Simulation summary

SevenNet-l3i5 (machine-learned potential) gives La$_{4}$PdRh in P4/mcc a unit cell volume of 344.4 Å³, a number of formula units Z of 2 and a volume per atom of 28.70 Å³. GGA-PBEsol predicts that RhSbTm in Pnma has a unit cell volume (Z = 4) of 240.6 Å³. r²SCAN gives AgNi$_{2}$Pb in I4/mmm a unit cell volume (8 atoms) of 121.4 Å³ and a volume per atom of 15.17 Å³. GGA-PBEsol gives MgPbSn$_{2}$Te$_{4}$ in P2/m a unit cell volume of 244.2 Å³ and a number of formula units Z of 1. r2SCAN+rVV10 predicts that Sn(NH3)2Br2 in C2 has a unit cell volume (Z = 2) of 328.2 Å³. GGA-PBEsol predicts that HfZr4Hg in P4/mmm has a unit cell volume of 129.9 Å³ and a number of formula units Z of 1. rev-vdW-DF2 gives ordered GeSb$_{2}$Se$_{1.5}$Te$_{2.5}$ in Cm a unit cell volume (28 atoms) of 815.0 Å³. r²SCAN predicts that CuH$_{3}$Ni in Pm$\bar{3}$m has a unit cell volume of 32.56 Å³, a number of formula units Z of 1 and a volume per atom of 6.512 Å³. GGA-PBEsol gives MgCdF4 in Cmmm a unit cell volume of 157.3 Å³ and a number of formula units Z of 2. PET-OMat-S (machine-learned potential) gives Al$_{2}$Ni in P$\bar{3}$m1 a unit cell volume (Z = 1) of 41.42 Å³. GGA-PBEsol predicts that Ge$_{2}$Ni$_{3}$Zn in P6/mmm has a unit cell volume (6 atoms) of 81.96 Å³ and a volume per atom of 13.66 Å³. r²SCAN gives Fe8N3 in C2 a unit cell volume of 683.8 Å³, a number of atoms in the cell of 66 and a volume per atom of 10.36 Å³. GGA-PBE gives Pt$_{2}$Si in I4/mmm a unit cell volume of 94.77 Å³, a number of atoms in the cell of 6 and a volume per atom of 15.79 Å³. GGA-PBEsol gives ordered CsMgAs$_{0.5}$Sb$_{0.5}$ in P4mm a unit cell volume (6 atoms) of 196.4 Å³ and a volume per atom of 32.74 Å³. SevenNet-l3i5 (machine-learned potential) gives L12 Pt3Ga in Pm-3m a unit cell volume of 61.43 Å³ and a number of formula units Z of 1. GGA-PBE predicts that As$_{2}$Ga$_{5}$P$_{2}$Sb in R3m has a unit cell volume (hexagonal axes) of 712.4 Å³ and a number of formula units Z of 3. GGA-PBEsol predicts that L12 TiCo3 in Pm-3m has a unit cell volume of 44.65 Å³ and a number of atoms in the cell of 4. DFT-LDA gives O$_{4}$TaTi in P$\bar{4}$m2 a unit cell volume of 58.61 Å³ and a number of formula units Z of 1. r2SCAN+rVV10 predicts that In$_{2}$Se$_{2}$Ta in R3m has a unit cell volume (hexagonal axes, 15 atoms) of 358.9 Å³. r2SCAN0 gives larnite (Ca$_{2}$O$_{4}$Si) a unit cell volume of 339.1 Å³, a number of formula units Z of 4 and a volume per atom of 12.11 Å³. WC gives Ba$_{3}$Pb$_{2}$S$_{6}$Sn in C2 a unit cell volume of 690.5 Å³ and a number of atoms in the cell of 24. r²SCAN predicts that PdSb2O6 in P-31m has a unit cell volume (9 atoms) of 110.7 Å³. r2SCAN+rVV10 predicts that AsSe$_{2}$TlZr$_{2}$ in R$\bar{3}$m has a unit cell volume (hexagonal axes) of 428.4 Å³ and a number of formula units Z of 3. r2SCAN+U predicts that Cs$_{2}$F$_{6}$FeLi in Pnnm has a unit cell volume of 346.0 Å³ and a number of atoms in the cell of 20.